SnSrN<sub>2</sub> [I-42d, #122] by r2SCAN (remark: signs depend on the cell's orientation) => SHG coefficient d<sub>14</sub> 9.71 pm/V
ScYTe<sub>3</sub> [P2/c, #13] by r2SCAN+rVV10 => ρ 5.34 g/cm3, decomposition energy ΔE<sub>d</sub> (compound minus competing phases) 8 meV/atom, cohesion energy 4.77 eV atom⁻¹
manganese(II) orthophosphate [P2<sub>1</sub>/c, #14], neutral manganese vacancy (V<sub>Mn</sub>), Wyckoff 2a, (x, y, z) = (0, 0, 0), Mn-rich chemical potentials by r2SCAN+U => change in total magnetization 3 μ_B
C<sub>4</sub>H<sub>12</sub>CaO<sub>10</sub> [P-1, #2] by r2SCAN+rVV10 => formation energy relative to the convex hull 71 meV/atom, cohesion energy 4.50 eV atom⁻¹, ρ 1.87 g/cm3
Pd12AgSn3 [P4/mmm] by r2SCAN => mean net atomic charge of Pd from Bader analysis -0.23 e, mean net atomic charge of Ag from Bader analysis 0.15 e, mean net atomic charge of Sn from Bader analysis 0.89 e
Zr6CoCu [I4/mmm] by r2SCAN => number of 4d electrons per zirconium atom in filled states 3.2, occupied Zr 4d band centre relative to E<sub>F</sub> -1.54 eV, number of 3d electrons per cobalt atom in filled states 7.8, occupied Co 3d band centre relative to E<sub>F</sub> -2.32 eV, number of 3d electrons per copper atom in filled states 9.6, occupied Cu 3d band centre relative to E<sub>F</sub> -3.51 eV
Bi2PtO6 [Pca21] by r2SCAN+rVV10 => total magnetic moment per atom 0.00 μ_B/atom
tetragonal strontium zirconium oxide [I4/mcm, #140], iron replacing zirconium (Fe<sub>Zr</sub>) by HSE06 (remark: The perfect crystal gains by a distortion that a defect or a carrier set off in another calculation, so it is probably unstable at 0 K, and these numbers are for the undistorted form) => (+3/+2) CTL above the VBM 0.18 eV, (+3/+2) CTL below the CBM 5.05 eV, (+2/+1) CTL above the VBM 0.49 eV, (+2/+1) CTL below the CBM 4.73 eV, (+1/0) CTL above the VBM 1.05 eV, (+1/0) CTL below the CBM 4.17 eV
TaSr<sub>2</sub>NO<sub>3</sub> [Cmcm, #63] by r2SCAN (remark: without LO-TO splitting) => highest optical phonon frequency at Γ 994 cm⁻¹
Ca2YNi4Ga2 [C2/m] by r2SCAN => average atomic basin volume of calcium from Bader analysis 13.9 Å³, average atomic basin volume of yttrium from Bader analysis 17.2 Å³, average atomic basin volume of nickel from Bader analysis 19.2 Å³, average atomic basin volume of gallium from Bader analysis 20.0 Å³
RhBa<sub>6</sub>F [C2/m, #12] by r2SCAN+rVV10 => Ba 5d projected DOS at the Fermi level (states/eV per Ba atom) 0.70, Rh 4d projected DOS at the Fermi level (states/eV per Rh atom) 0.058, F 2p projected DOS at the Fermi level (states/eV per F atom) 0.026
Pt2SnTe3 [P-3m1] by HSE06 => calculated electronic band gap 0.00 eV
ZnAu<sub>2</sub>Zr [P4/mmm, #123] by r2SCAN => ρ<sub>0</sub> × λ (∥ c) 15.93 10⁻¹⁶ Ω m²
Cs2MgBr4 [I4/mmm] by r2SCAN+rVV10 => cesium electric field gradient (V<sub>zz</sub>) -0.39 ×10²¹ V/m², Cs quadrupolar asymmetry parameter η<sub>Q</sub> 0.00, Cs quadrupolar coupling constant C<sub>Q</sub> (absolute value) 0.032 MHz, highest NQR transition frequency for Cs 0.007 MHz, magnesium electric field gradient (V<sub>zz</sub>) -0.61 ×10²¹ V/m², Mg quadrupolar asymmetry parameter η<sub>Q</sub> 0.00
B20 RhSi [P213], electrons by r2SCAN + SOC (remark: The undoped crystal's own electrons and holes change the coefficient by 10 μV/K or more up to 10²⁰ per cm³ at 300 K, up to 10²¹ at 600 K and up to 10²¹ at 900 K, and the second set's often at heavier doping and lower temperature too. Those values, of which some even have their sign reversed, hang on the overlap, and on giving electrons and holes the same relaxation time. HSE06 gives these bands no gap) => peak thermoelectric power factor per relaxation time at 300 K 2.4 ×10¹⁰ W/(m K² s), peak thermoelectric power factor per relaxation time at 600 K 6.2 ×10¹⁰ W/(m K² s), peak thermoelectric power factor per relaxation time at 900 K 8.4 ×10¹⁰ W/(m K² s)
CaSbF5 [Cc] by r2SCAN => Sb quadrupolar coupling constant C<sub>Q</sub> (absolute value) 339 MHz, highest NQR transition frequency for Sb 98.9 MHz
V<sub>2</sub>FeS<sub>6</sub> [C2/m, #12] by rev-vdW-DF2 => DOS near E<sub>F</sub> (about ±0.2 eV) 0.442 states/eV per atom
SrRbCO<sub>3</sub>F [P-6m2, #187], biaxially strained by +2% in the (10-10) plane, cell otherwise fixed by PBEsol => static k value 8.5
UNiBa<sub>2</sub>O<sub>6</sub> [Fm-3m, #225] by r2SCAN+U => ρ 7.61 g/cm3, decomposition energy ΔE<sub>d</sub> (compound minus competing phases) -7 meV/atom
AuRu<sub>5</sub>Y<sub>6</sub> [Immm, #71] by r2SCAN => imaginary part of the dielectric constant due to interband transitions at 0.5 eV 59, imaginary part of the dielectric constant due to interband transitions at 0.75 eV 33, imaginary part of the dielectric constant due to interband transitions at 1 eV 26, imaginary part of the dielectric constant due to interband transitions at 1.25 eV 22, imaginary part of the dielectric constant due to interband transitions at 1.5 eV 18, imaginary part of the dielectric constant due to interband transitions at 2 eV 11
SiAsH [Pm, #6] by HSE06 => calculated electronic band gap 2.21 eV
MgSiAsP [Cc], P vacancy by r2SCAN with HSE06 band edges (remark: further charges may be stable) => unpaired-spin count for q = +3 0.00, unpaired-spin count for q = +1 0.00, unpaired-spin count for q = 0 1, unpaired-spin count for q = -1 0.00
silver vanadium trioxide [P2<sub>1</sub>/m, #11] by r2SCAN => elastic stiffness constant C<sub>11</sub> 106 GPa, elastic stiffness constant C<sub>12</sub> 61.9 GPa, elastic stiffness constant C<sub>13</sub> 34.0 GPa, elastic stiffness constant C<sub>22</sub> 213 GPa, elastic stiffness constant C<sub>23</sub> 53.9 GPa, elastic stiffness constant C<sub>33</sub> 61.3 GPa
Hf2V4Fe3C3 [C2/c] by r2SCAN => calculated E<sub>g</sub> (with SOC) 0.00 eV
CoYSi [P4/nmm, #129] by revTPSS (remark: doubtful: it includes the strain energy of another functional's geometry) => heat of formation -0.81 eV atom⁻¹
MgScO(BO3) [Pmc21] by r2SCAN => average atomic basin volume of magnesium from Bader analysis 4.7 Å³, average atomic basin volume of scandium from Bader analysis 8.4 Å³, average atomic basin volume of boron from Bader analysis 1.6 Å³, average atomic basin volume of oxygen from Bader analysis 14.2 Å³
Rb2AsBr5 [I4mm, tetragonal] by r2SCAN+rVV10 => shortest As–Br distance 2.35 Å, shortest Rb–Br distance 3.60 Å
Pb2Mn2STe3 [C2/m], on the lattice of Pb2Cd2STe3 by LDA => largest single-site spin moment (m<sub>max</sub>) 4.548 μ_B
TlCrMo2O8 [P-3m1] by r2SCAN+U => electron density-of-states effective mass 2.8 m_e, N<sub>C</sub> (300 K) 1.2e+20 per cm³, energy separation to the next conduction band of the same spin 0.01 eV, hole effective mass 5.6 m_e, hole density-of-states effective mass 11 m_e, 300 K effective density of valence-band states N<sub>V</sub> 8.7e+20 per cm³
CdSe (100) [F-43m]/InGaAs<sub>2</sub> (001) [P-4m2] [zincblende (100)] stack, lattice match 4 by r2SCAN+rVV10 with HSE06 band edges (remark: not checked against measurements) => hole barrier from CdSe into InGaAs<sub>2</sub> -0.71 eV, electron barrier from InGaAs<sub>2</sub> into CdSe 0.12 eV
goethite (iron(III) oxide-hydroxide), T = 600 K by r2SCAN+U => frequency below which phonons contribute 50% of κ<sub>L</sub> in 100 nm grains 117 cm⁻¹, frequency below which phonons contribute 90% of κ<sub>L</sub> in 100 nm grains 276 cm⁻¹
CaSrBa<sub>2</sub>Sb<sub>2</sub>O [Immm, #71] by r2SCAN+rVV10 => Ba-projected ⟨ω<sub>ph</sub>⟩ 80 cm⁻¹, Sr-projected ⟨ω<sub>ph</sub>⟩ 129 cm⁻¹, Ca-projected ⟨ω<sub>ph</sub>⟩ 165 cm⁻¹, Sb-projected ⟨ω<sub>ph</sub>⟩ 96 cm⁻¹, O-projected ⟨ω<sub>ph</sub>⟩ 262 cm⁻¹